- O1-CoO2 (space group P-3m1), T/K = 600: r2SCAN+U+rVV10 cubic anharmonic force as a percentage of the harmonic force at classical thermal displacements 17, percentage contribution of four-phonon processes to the scattering of heat-carrying phonons 10, percentage contribution of tunneling to thermal conductivity 0.00
- Gd2Ir2Cu (space group Immm): r2SCAN real part ε1 of the complex permittivity for 633 nm light 3.8, imaginary permittivity ε″ at 633 nm 18
- BaCu2SnSeS3 (space group P1): r2SCAN+rVV10 and r2SCAN Fröhlich polaron constant α of conduction electrons 0.699, electron polaron binding energy 16 meV, electron effective mass including polaronic renormalisation 0.31 m_e, hole Fröhlich coupling constant 1.31, h⁺ polaron binding energy 31 meV, polaronic hole mass 0.91 m_e
- Hf4S5Se2Te (space group Cm), neutral Hf vacancy (V_Hf) (next to 3 S, 1 Se and 2 Te), 24 atoms per supercell: HSE06+D3(BJ) (remark: doubtful: the average over energy may be far from the value at the Fermi level itself, and can even change the other way) average DOS within approximately ±0.4 eV of the Fermi level 0.004 states/eV per atom
- C24H20Si (space group P-421c), (110) in-plane biaxial strain of -1%: r2SCAN+D3(BJ) (remark: doubtful: the cell isn't fully relaxed) harmonic average of the effective mass of holes over crystal directions 2.644 m_e, strain-induced change in total energy 0.106 meV atom⁻¹, mean in-plane stress (negative in compression) -0.111 GPa
- Ni3Pd (space group Pm-3m), lattice fixed to that of Ni3Fe: EAM (force field) frequency of the lowest Γ-point optical mode (negative values denote imaginary frequencies) 187.7 1/cm
- tetragonal HfO2(001)/hexagonal Na3As(0001) interface: r2SCAN+rVV10 with HSE06 band edges ΔEv (HfO2 relative to Na3As) -4.78 eV, ΔEc (HfO2 relative to Na3As) 0.81 eV
- RhPb2 (space group I4/mcm): r2SCAN reflectivity for light of wavelength 450 nm 58 %, reflectivity for light of wavelength 550 nm 59 %, reflectivity for light of wavelength 633 nm 63 %, reflectivity for light of wavelength 650 nm 63 %
- V6IrSi (space group Pm-3): r2SCAN V 3d orbital occupancy per atom 4.0, occupied V 3d band centre relative to EF -1.87 eV, Ir 5d orbital occupancy per atom 7.8, occupied Ir 5d band centre relative to EF -4.09 eV, Si 3p orbital occupancy per atom 3.2, occupied Si 3p band centre relative to EF -3.91 eV
- Sc7P3 (0001) surface (space group P63mc), top layer 3 P, then 3 Sc: r2SCAN E_vac − EF 3.58 eV
- NdPdAs (space group P63/mmc): r2SCAN average Bader charge of Nd 1.69 e, average Bader charge of Pd -0.71 e, average Bader charge of As -0.98 e
- film of fcc Cu(111) on hexagonal InGaO3(0001): r2SCAN+rVV10 with HSE06 band edges (remark: this method failed a lab check: a barrier's change between two metals on one substrate) electron Schottky barrier -0.233 eV, hole Schottky barrier 3.53 eV
- Sc2SnSe4 (space group Fd-3m): r2SCAN r2SCAN band gap before spin-orbit correction 0.70 eV
- B2 VMn: r2SCAN bulk elastic modulus 90 GPa
- Mg2Cu6P5 (space group I4/mmm): r2SCAN bulk resistivity times mean free path along the axis where the product is largest 32.0 ×10⁻¹⁶ Ω m²
- Ge3SeS2 (space group P21/m): HSE06 with spin–orbit coupling 600 K intrinsic carrier concentration 7.8e+15 cm⁻³, 900 K intrinsic carrier concentration 2.9e+17 cm⁻³